Calculated properties

O_i in W2O3(PO4)2 (Pnma, #62) (in the growth that favours it most) was studied in r²SCAN with HSE06 band edges, where its formation energy with the Fermi level at midgap equals 2.02 eV.
N_O in K3Ge(OH)S3·H2O (P-1, #2) (site 2i at 0.46 0.51 0.21, in equilibrium with the phases into which the crystal would decompose) was studied in r²SCAN with HSE06 band edges, where its formation energy with the Fermi level at midgap equals 2.27 eV.
Fe on Cu's site in BaYCuTe2Se (Cmcm) (in the growth that favours it most) was studied in r²SCAN+rVV10 with HSE06 band edges, where its formation energy with the Fermi level at midgap equals 0.62 eV.
V_Bi in alpha-bismuth tetratitanate (in the growth that favours it most) was studied in r²SCAN with HSE06 band edges, where its formation energy with the Fermi level at midgap equals 1.92 eV.
Within r²SCAN+rVV10 with HSE06 band edges, interstitial Se in HgZnSe2 (I-42d) (in the growth that favours it most) is found to have a formation energy with the Fermi level at midgap of 1.80 eV.
O vacancy in Li6Ho(BO3)3 (P21/c) (site 4e at 0.41 0.55 0.32, in the growth that favours it most) was studied in r²SCAN with HSE06 band edges, where its formation energy with the Fermi level at midgap equals 1.81 eV.
H_i in barytocalcite Ba0.5Ca0.5CO3 (in the growth that favours it most) was studied in r²SCAN with HSE06 band edges, where its formation energy with the Fermi level at midgap equals 1.66 eV.
Ge_i in Ag2GeS3 (Cmc21, #36) (in the growth that favours it most) was studied in r²SCAN with HSE06 band edges (remark: further charges may be stable), where its formation energy with the Fermi level at midgap equals 1.84 eV.
Si_P in IrSbP (P21/c, #14) (in the growth that favours it most) was studied in r²SCAN with HSE06 band edges, where its formation energy with the Fermi level at midgap equals 0.22 eV.
Within r²SCAN with HSE06 band edges, Cl_O in Na4Pt3TiO8 (C2/m, #12) (site 8j at 0.04 0.26 0.32, in the growth that favours it most) is found to have a formation energy with the Fermi level at midgap of 2.69 eV.
Se_Hg in cinnabar-type mercuric selenide (in the growth that favours it most) was studied in r²SCAN+rVV10 with HSE06 band edges (remark: further charges may be stable), where its formation energy with the Fermi level at midgap equals 0.76 eV.
Mg_Cu in ordered CuAlSe1.5S0.5 (C2, #5) (in the growth that favours it most) was studied in r²SCAN with HSE06 band edges, where its formation energy with the Fermi level at midgap equals 0.79 eV.
Zn_Cu in kesterite CZTSe (I-4, #82) (site 2a at 0 0 0, in the growth that favours it most) was studied in r²SCAN with HSE06 band edges, where its formation energy with the Fermi level at midgap equals 0.27 eV.
N_Te in Bi2TeS2 (R3m, #160) (in the growth that favours it most) was studied in r²SCAN+rVV10 with HSE06 band edges (remark: further charges may be stable), where its formation energy with the Fermi level at midgap equals 2.93 eV.
Within r²SCAN with HSE06 band edges, V_Mg in pyrite-type MgSe2 (in the growth that favours it most) is found to have a formation energy with the Fermi level at midgap of 0.91 eV.
F on S's site in anorpiment (As2S3) (P-1) (site 2i at 0.31 0.78 0.62, in the growth that favours it most) was studied in r²SCAN+rVV10 with HSE06 band edges, where its formation energy with the Fermi level at midgap equals 1.12 eV.
Within r²SCAN with HSE06 band edges, Y on Al's site in wurtzite AlN (P63mc) (in the growth that favours it most) is found to have a formation energy with the Fermi level at midgap of 2.13 eV.